First-principles data

With r²SCAN, we obtain for Li₃Sc₂PaS₆ (space group C2/m, no. 12) an abs(m_spin) on Pa (SOC) of 0.82 μB.
With r²SCAN+rVV10, we obtain for K₃PaV₂Se₆ (space group C2/m, no. 12) an abs(m_spin) on V (SOC) of 2.41 μB.
With r²SCAN+rVV10, we obtain for NpICl₃ (space group P2₁/m, no. 11) an abs(m_spin) on Np (SOC) of 2.75 μB.
Calculations on PaFe2B6 (space group Immm) with r²SCAN yield an abs(m_spin) on Fe (SOC) of 1.50 μB and a net spin moment μS from a spin-orbit calculation of 2.93 μB per formula unit.